Simulation summary

Zn5HgSTe5 (Cm)
functional: PBE0@PBE
calculated minimum direct band gap: 2.062 eV

hexagonal PtCu (P-6m2)
functional: PBEsol
average Fermi velocity: 7.246 10⁵ m/s
Drude plasma energy ħω_p averaged over directions: 6.931 eV
intraband plasma frequency ω_p (E ∥ ab): 7.644 eV
intraband plasma energy for polarisation parallel to the c axis: 5.219 eV
directionally averaged resistivity–mean free path product: 8.025 10⁻¹⁶ Ω m²
ρλ figure of merit for basal-plane transport: 6.833 10⁻¹⁶ Ω m²

orthorhombic RbCuSc₂Se₄ (Cmcm)
functional: HSE06
calculated minimum direct energy gap: 1.70 eV

TeO3 (Fd-3m)
functional: DD-r2SCANH with spin-orbit coupling
excess of the smallest direct bandgap over the fundamental bandgap at the DD-r2SCANH level: 0.36 eV

NbIr3, (111) film, about 9 Å thick, with Rh for the outermost Ir
functional: PBE
calculated band gap: 0.00 eV

L12 TaIr₃
functional: PET-OMAD-S (machine-learned potential)
bulk modulus B_0: 323 GPa

rhombohedral CsCrSe₂ (R-3m)
functional: r2SCAN+rVV10
shear modulus: 31 GPa
elastic modulus: 76 GPa

rhombohedral CsZr₄N₅ (R-3m)
functional: r2SCAN+rVV10
magnetic moment per atom: 0.00 μB/atom

rhombohedral CuScTi₂S₆ (R-3)
functional: r2SCAN+rVV10
density ρ: 3.57 g/cm^3
E_compound − E_competing phases: 39 meV atom⁻¹
cohesive energy per atom: 5.16 eV atom⁻¹

Fe5PtNi4 (P4/mmm), +1.8% shear strain between [100] and [001]
functional: PET-OMat-S (machine-learned potential)
strain-induced change in total energy: 2.145 meV atom⁻¹
tangential stress: 2.471 GPa

hexagonal Na₃P, (0001) plane strained biaxially by +2%
functional: PBEsol
strain-induced change in total energy: 2.658 meV atom⁻¹
average in-plane stress (σ_xx + σ_yy)/2 (tensile > 0): 1.328 GPa

tetragonal BaAlSi₃ (I4mm)
functional: r²SCAN
shear modulus: 33 GPa
elastic modulus: 84 GPa

o-HfO₂ (Pca2₁)
functional: r2SCAN, fully quasi-harmonic
fully quasi-harmonic mean linear thermal expansivity at room temperature computed with r2SCAN: 6.9 ×10⁻⁶ K⁻¹
measured: HfO2 (phase not stated): linear thermal expansion coefficient 5.8 10⁻⁶/K (293 to 1273 K)

double perovskite Cs₂BiInBr₆ (Fm-3m)
functional: r2SCAN+rVV10
m_h* along the heaviest direction: 0.06 mₑ
vertical energy spacing from the valence band edge to the next band below: 3.00 eV
minimum energy separation to the next conduction band for states near the CBM: 0.00 eV
smallest energy separation to the next band among states near the valence band maximum: 2.95 eV
mean effective mass m* of the heavier charge carrier: 0.29 mₑ

orthorhombic YZrNi₂Ge₄ (Immm)
functional: r²SCAN
formation energy: -0.69 eV atom⁻¹

NaClO4 (I41/a)
functional: r²SCAN
density ρ: 2.73 g/cm^3
E_compound − E_competing phases: 95 meV atom⁻¹
cohesive energy per atom: 2.91 eV atom⁻¹
measured: NaClO4 (Cmcm): cohesive energy 2.818 eV per atom; NaClO4 (orthorhombic, Cmcm): density 2.52 g/cm³

tetragonal GdIr₄Sn₂ (I4/mcm)
functional: PBE
average volume per atom: 19.6 Å3/atom

beta-Si3N4 (P63/m), -2% biaxial strain in the (10-10) plane
functional: PW91
hole effective mass (harmonic mean over directions): 1.051 mₑ

triclinic As₈P₈Te₄ (P-1)
functional: r²SCAN
calculated minimum direct energy gap: 1.08 eV

monoclinic MnTeO₃ (Cc)
functional: r2SCAN+U
magnetic moment per atom: 0.00 μB/atom

Pd2Cd3 (P-3m1)
functional: WC
D(E) averaged from about 0.2 eV below to about 0.2 eV above E_F: 0.380 states/eV per atom

hexagonal LiGaGe (P6₃mc)
functional: derived from the RPA on formation and cohesion (on PBEsol's orbitals)
RPA formation energy per Li atom: -0.91 eV

tetragonal RbReO₄ (I4₁/amd)
functional: HSE06
calculated band gap: 5.74 eV

trigonal MgCdZnTe₃ (P3m1)
functional: PBEsol
Debye characteristic temperature from elastic data: 181.9 K